Calculated properties

Calculations on HfPd₇P₂ (I4/mmm) with r2SCAN meta-GGA yield an energy above hull of 16 meV/atom, a cohesive energy of 4.85 eV/atom, a states at Fermi level of 0.36 per eV per atom, an unenhanced Sommerfeld coefficient of 8.5 mJ/(mol K²), a density of 10.58 g/cm³ and a formation energy with spin-orbit coupling of -0.661 eV/atom.

With r²SCAN+rVV10, we obtain for amorphous Si51Ca31P18 oxide (remark: a learned potential made the glass) a vibrational entropy at 300 K of 1.97 k_B per atom and a zero-point energy of 94.1 meV/atom.

With r2SCAN meta-GGA, we obtain for Ti3Nb2In (P4/mmm) an energy above hull of 39 meV/atom, a cohesive energy of 4.98 eV/atom, a states at Fermi level of 0.71 per eV per atom, an unenhanced Sommerfeld coefficient of 10.08 mJ/(mol K²) and a density of 6.72 g/cm³.

With r2SCAN meta-GGA, we obtain for Hf₃Ni₂Si₄ (C2/m) an energy above hull of 26 meV/atom, a cohesive energy of 6.02 eV/atom, a states at Fermi level of 0.31 per eV per atom, an unenhanced Sommerfeld coefficient of 6.66 mJ/(mol K²), a density of 9.49 g/cm³ and a formation energy with spin-orbit coupling of -0.793 eV/atom.

Calculations on A15 V₃Rh with r2SCAN meta-GGA yield an energy above hull of 0.0 meV/atom, a cohesive energy of 5.23 eV/atom, a states at Fermi level of 0.50 per eV per atom, an unenhanced Sommerfeld coefficient of 4.72 mJ/(mol K²) and a density of 7.94 g/cm³. Experiment gives it a Sommerfeld coefficient of 10.04 mJ/(mol K²).

With r²SCAN+DMFT at 600 K with a fixed double counting, we obtain for Ti₄MnIn₃ (P4/mmm) (double counting: fixed, bands: r2scan, kelvin: 600) a magnetic ions' share of the states at the poorer edge of the gap by DMFT, taken as 0 if there is no gap or a wide band sets it of 0.00 % and an electronic heat capacity coefficient by DMFT of 48 mJ/(mol K²).

With PET-OMAD-S (machine-learned potential), we obtain for RuRhPt₂ (P4/mmm) a lowest optical phonon at the zone centre (negative if imaginary) of 132.5 cm⁻¹, a mean linear thermal expansion coefficient at 300 K of 9.434 10⁻⁶/K, a mean Grüneisen parameter at 300 K of 2.948, a heat capacity at constant pressure at 300 K of 97.60 J/(mol K) and an entropy at 298.15 K of 136.76 J/(mol K).

With r²SCAN+U, we obtain for Na5V3Cl12 (P-62m) an energy above hull of 4 meV/atom, a states at Fermi level of 0.32 per eV per atom, an unenhanced Sommerfeld coefficient of 15.2 mJ/(mol K²) and a density of 2.63 g/cm³.

Calculations on Sc₅Ir₂Ga₅ (Immm) with r2SCAN meta-GGA yield an energy above hull of 36 meV/atom, a cohesive energy of 4.86 eV/atom, a states at Fermi level of 0.61 per eV per atom, an unenhanced Sommerfeld coefficient of 17.3 mJ/(mol K²), a density of 7.35 g/cm³ and a formation energy with spin-orbit coupling of -0.806 eV/atom.

With r²SCAN+U, we obtain for Am₂TiO₃ (Immm) an energy above hull of 38 meV/atom, a states at Fermi level of 0.25 per eV per atom, an unenhanced Sommerfeld coefficient of 3.48 mJ/(mol K²), a density of 10.92 g/cm³ and a formation energy with spin-orbit coupling of -2.790 eV/atom.

With r2SCAN meta-GGA, we obtain for PdPtGe2 (P21/m) an energy above hull of 0.0 meV/atom, a cohesive energy of 4.85 eV/atom, a states at Fermi level of 0.26 per eV per atom, an unenhanced Sommerfeld coefficient of 2.44 mJ/(mol K²), a density of 11.37 g/cm³ and a formation energy with spin-orbit coupling of -0.446 eV/atom.

With r2SCAN meta-GGA, we obtain for CdPd₂PtO₆ (Cmmm) an energy above hull of 36 meV/atom, a cohesive energy of 3.97 eV/atom, a states at Fermi level of 0.12 per eV per atom, an unenhanced Sommerfeld coefficient of 2.8 mJ/(mol K²), a density of 8.84 g/cm³ and a formation energy with spin-orbit coupling of -0.770 eV/atom.

With r2SCAN meta-GGA, we obtain for Mn3Fe2 (P4132) an energy above hull of 106 meV/atom, a cohesive energy of 3.70 eV/atom, a states at Fermi level of 0.83 per eV per atom, an unenhanced Sommerfeld coefficient of 9.75 mJ/(mol K²) and a density of 7.00 g/cm³.

With r²SCAN+rVV10, we obtain for Ca₂InAlSe₅ (Cmc2₁) an isochoric heat capacity (50 K) of 81.9 J/(mol K), an isochoric heat capacity (100 K) of 153.0 J/(mol K), an isochoric heat capacity (200 K) of 198.9 J/(mol K), an isochoric heat capacity (298 K) of 211.5 J/(mol K), an isochoric heat capacity (600 K) of 221.4 J/(mol K) and an isochoric heat capacity (1000 K) of 223.2 J/(mol K).

With r2SCAN meta-GGA, we obtain for AuGa (Pnma) an isochoric heat capacity (50 K) of 25.2 J/(mol K), an isochoric heat capacity (100 K) of 39.8 J/(mol K), an isochoric heat capacity (200 K) of 46.8 J/(mol K), an isochoric heat capacity (298 K) of 48.4 J/(mol K), an isochoric heat capacity (600 K) of 49.6 J/(mol K) and an isochoric heat capacity (1000 K) of 49.8 J/(mol K).

Calculations on MgMo₂O₄ (Fd-3m) (at 6 GPa) with PBEsol+DMFT yield an electronic heat capacity coefficient γ of 4.116 mJ/(mol K²).